Computed values

Crystal, Space group, Theory, Lattice specific heat at 298 K in the harmonic approximation (r2SCAN) [J/(mol K)]
CaNiBN, P4/nmm, "r²SCAN, harmonic, at constant volume", 76.8
SrMg₂(PO₄)₂, "P3̄, No. 147", "r²SCAN, harmonic, at constant volume", 214
ErCoAl₃, "Pnma, No. 62", "r²SCAN, harmonic, at constant volume", 111.5
Fe3Co4Si, I4/mmm, "r²SCAN, harmonic, at constant volume", 177.6